Simulation summary

r2SCAN predicts that Na3NiO4 in Pmn21 has a unit cell volume of 238.6 Å³ and a number of formula units Z of 2. LDA gives Li₃Zn in P3̄m1 a volume of the unit cell of 62.84 Å³, a number of atoms in the cell of 4 and a volume per atom of 15.71 Å³. r2SCAN predicts that LiNbO3-type zinc metagermanate has a unit-cell volume (hexagonal axes) of 284.4 Å³ and a number of formula units Z of 6. r2SCAN gives Cu₄FeS₄ in I4̄2m a volume of the unit cell (18 atoms) of 299.5 Å³ and a volume per atom of 16.64 Å³. r2SCAN gives MnOsIrSn in F-43m a cell volume (16 atoms) of 245.6 Å³ and a volume per atom of 15.35 Å³. PBEsol predicts that Al₂AsP in Pmn2₁ has a volume of the unit cell of 173.6 Å³ and a number of formula units Z of 2. GFN1-xTB (tight binding) gives wurtzite GeSi in P6₃mc a unit cell volume of 92.64 Å³ and a number of formula units Z of 2. SevenNet-0+D3(BJ) (machine-learned potential) gives CaNSbSr₂ in Imma a volume of the unit cell of 512.1 Å³ and a number of formula units Z of 4. r2SCAN+SOC predicts that AuCu₃N in Pm3̄m has a volume of the conventional unit cell of 59.75 Å³ and a number of formula units Z of 1. PET-OMat-S (machine-learned potential) gives Al₅Mn₃ in P4/mmm a cell volume of 105.6 Å³ and a number of formula units Z of 1. GFN1-xTB (tight binding) gives SiSn in Pnnm a unit cell volume of 217.0 Å³ and a number of formula units Z of 4. r2SCAN predicts that PdAs in P-3m1 has a unit cell volume of 76.88 Å³, a number of atoms in the cell of 4 and a volume per atom of 19.22 Å³.